DFT results

U4Al13 in Im-3m, #229; PBE; unit-cell volume 654.2 Å³; number of atoms in the cell 34
Ca2Rh3Bi5 in Cmc2_1, #36; r2SCAN+rVV10; unit-cell volume (Z = 4) 942.4 Å³; volume per atom 23.56 Å³
Sr3Sb2P in P-62m, #189; HSE06; unit-cell volume 411.2 Å³; number of formula units Z 2
SiS2 in P21/c; HSE06+D3(BJ); unit-cell volume (Z = 4) 262.0 Å³
Zr2TaVGe2 in Immm, #71; HSE06; unit-cell volume 210.8 Å³; number of atoms in the cell 12
K2Ti4O9 in C2/m, #12; HSE06; unit-cell volume 802.2 Å³; number of formula units Z 4
RbAuI4O12 in C2, #5; MACE-MPA-0 (machine-learned potential); unit-cell volume 662.1 Å³; number of atoms in the cell 36
CaNi4Sb2 in R-3m, #166; HSE06; unit-cell volume (hexagonal axes, Z = 3) 357.2 Å³
KRbTl2O2 in Cm, #8; PBEsol; unit-cell volume 289.5 Å³; number of atoms in the cell 12
SnGe4SiN8 in Pm, #6; MACE-MPA-0+D3(BJ) (machine-learned potential); unit-cell volume (14 atoms) 178.9 Å³
β-AgBiSe2; MACE-MPA-0 (machine-learned potential); unit-cell volume (hexagonal axes, Z = 3) 303.8 Å³
HfWS4 in C2/m, #12; r2SCAN+D3(BJ); unit-cell volume 236.8 Å³; number of atoms in the cell 12
Cu2GaAlO4 in Pmma, #51; r2SCAN+D3(BJ)-ATM; unit-cell volume 165.2 Å³; number of atoms in the cell 16; volume per atom 10.33 Å³
Nb3Co4Zn in R-3m, #166; r²SCAN; unit-cell volume (hexagonal axes, 24 atoms) 331.2 Å³; volume per atom 13.80 Å³
ZrTiO4 in Pmn21; PET-OMat-S (machine-learned potential); unit-cell volume (12 atoms) 142.6 Å³
LuNiO3 perovskite in P2_1/c, #14; r2SCAN+U; unit-cell volume 205.6 Å³; number of atoms in the cell 20
LiNbO3 in C2/m; r²SCAN; unit-cell volume (Z = 4) 238.0 Å³
MoMnFeGa in F-43m, #216; PBEsol; unit-cell volume 194.4 Å³; number of formula units Z 4
TlLi2CuO2 in I4mm, #107; AM05; unit-cell volume 151.7 Å³; number of atoms in the cell 12
CuAu-ordered GaAlAs2 in P-4m2; SCAN+rVV10; unit-cell volume 90.58 Å³; number of formula units Z 1
BaGa2Ge2O8 in P21/c; HSE06+D3; unit-cell volume (Z = 4) 802.4 Å³
MnGeN2 in P-4m2, #115; r2SCAN+rVV10; unit-cell volume 45.84 Å³; number of formula units Z 1
SnSbSe in Pmn21; r²SCAN; unit-cell volume 186.4 Å³; number of atoms in the cell 6; volume per atom 31.07 Å³
LiSn3BiTe5 in R3m; PBEsol; unit-cell volume (hexagonal axes, 30 atoms) 908.3 Å³; volume per atom 30.28 Å³